Computed values

Crystal & Symmetry & Functional & Remark & Result \\
\hline
GaTiN2 & P4/mmm & r2SCAN & - & total magnetic moment 0.00 μB/formula unit \\
kalistrontite (K2SrS2O8) & - & r2SCAN & - & net magnetic moment 0.00 μB/formula unit \\
RuCo2PdNi4 & P-4m2 & PBEsol & another spin order may be lower & net magnetic moment 4.96 μB/formula unit \\
BeGa2GeN4 & Pmn21 & r2SCAN & - & total spin moment per formula unit 0.00 μB \\
triclinic RuNpMgO6 & P-1, No. 2 & r2SCAN & the magnetic order is undecided & total magnetic moment per formula unit 0.00 μB \\
trigonal Ta2Co4O9 & P-3c1, No. 165 & r²SCAN+U+rVV10 & the magnetic order is undecided & total magnetic moment per formula unit 0.00 μB \\
orthorhombic Pt2MoSi3 & Pmc2_1, No. 26 & r2SCAN & - & M_tot 0.00 μB per formula unit \\
rhombohedral VBaSe4 & R-3c, No. 167 & r2SCAN & - & magnetic moment 0.00 μB per formula unit \\
orthorhombic ZnMgAs2 & Pca2_1, No. 29 & r²SCAN+rVV10 & - & M_tot 0.00 μB per formula unit \\
cubic Nb4Al4Sr7KO24 & P-43m, No. 215 & r2SCAN & - & net moment 0.00 μB/formula unit \\
trigonal ScMg3N3 & P-31m, No. 162 & r2SCAN & - & total magnetic moment per formula unit 0.00 μB \\
trigonal PuSrKCl6 & P-31c, No. 163 & r²SCAN+rVV10 & - & total spin moment 5.00 μB/formula unit \\
PbFCl-type LaSF & - & PBE & - & total spin moment 0.00 μB/formula unit \\
monoclinic Te3Se & C2/m, No. 12 & r²SCAN+rVV10 & - & net magnetic moment 0.00 μB per formula unit \\
trigonal MnMg2Tl3Cl9 & P-3m1, No. 164 & r²SCAN+U+rVV10 & - & magnetic moment per formula unit 0.00 μB \\
triclinic Ti4Hf4ScN11 & P-1, No. 2 & r2SCAN & - & total spin moment 0.00 μB/formula unit \\
TiCo2Zn3 & Cmmm & r2SCAN & another spin order may be lower & net moment 2.38 μB/formula unit \\
MnSe & P63/mmc & HSEsol & - & total magnetic moment per formula unit 0.00 μB \\
HfVAu4 & P4/mmm & r2SCAN & other calculations of this phase find no net moment & net magnetic moment per f.u. 2.13 Bohr magnetons \\
orthorhombic NbCsTeBr4 & Imm2, No. 44 & r2SCAN & - & total magnetic moment 0.00 μB/formula unit \\
monoclinic TiCrTe4 & C2/m, No. 12 & r²SCAN+rVV10 & the magnetic order is undecided & magnetic moment per formula unit 2.65 μB \\
orthorhombic Cu3PdRuCo2 & Fmm2, No. 42 & r2SCAN & another spin order may be lower & net moment per formula unit 4.21 μB \\
tetragonal Al2CoRu2 & I4/mmm, No. 139 & r2SCAN & another spin order may be lower & total spin moment 3.14 μB/formula unit \\
monoclinic TaSnAlO6 & P2_1, No. 4 & r²SCAN+rVV10 & - & net magnetic moment 0.00 μB per formula unit \\